First-principles data

1. FeThY2C3 (No. 123): r²SCAN modulus of elasticity in shear 62 GPa, Young's modulus E 159 GPa
2. NiCoTaHf (No. 38): PBEsol+DMFT largest long-lived d-shell local moment in the paramagnetic state 0.113 μ_B, max. instantaneous d moment 1.440 μ_B, mass enhancement m*/m 1.143
3. VMnMgS4 (No. 44), at 300 K: r²SCAN size of cubic forces relative to harmonic forces in per cent for classical thermal motion 20, percentage contribution of four-phonon processes to the scattering of heat-carrying phonons 5, percentage contribution of tunneling to thermal conductivity 6
4. SnMgTeO6 (No. 163), at 600 K: r²SCAN size of cubic forces relative to harmonic forces in per cent for classical thermal motion 18, percentage contribution of four-phonon processes to the scattering of heat-carrying phonons 9, percentage contribution of tunneling to thermal conductivity 11
5. Bi4SnLa5 (No. 87): r²SCAN+rVV10 (remark: metallic, and in good metals electrons carry most of the heat) K/μ 2.19, longitudinal acoustic velocity 3.33 km/s, vt 1.78 km/s, Debye velocity 1.98 km/s, Debye temperature TD 179 K, theoretical minimum κL 0.35 W m-1 K-1
6. amorphous HfO2-La2O3-Al2O3 (molar ratio 86.4:8:5.7): r²SCAN (remark: a learned potential made the glass) static dielectric constant 18.486
7. PtTiS2Te2 (No. 156): rVV10 bulk modulus K 37 GPa
8. ScInB2O6 (No. 148), at 300 K: r²SCAN κph ∥ a 15 W m-1 K-1, b-axis lattice thermal conductivity 15 W m-1 K-1, κL,c 13 W m-1 K-1
9. amorphous In69Ge17Al14 oxide: r²SCAN with HSE06's shift (remark: a learned potential made the glass) refractive index at a wavelength of 633 nm 1.998
10. MoTi4N4(100) (No. 87), 9.9 Å film: HSE near-Fermi-level density of states (DOS, window half-width ≈ 0.2 eV) 0.354 states/eV per atom
11. Ir4Sc3Y (No. 123): r²SCAN daylight transmittance of a 10 nm film 43 %, spectral width of the hyperbolic regime 0.00 eV, absorptive part ε2 of the interband dielectric function averaged from 800 to 2500 nm 52
12. HfNi2Sb (No. 194): r²SCAN plasma frequency 3.4 eV, ⟨v_F²⟩^(1/2) 0.31 ×10⁶ m/s, ħω_ln 14 meV, ħω̄_2 16 meV, electron-phonon coupling constant λ times mean square phonon energy 120 meV², phonon energy at 50% of the integrated e-ph coupling strength λ 13 meV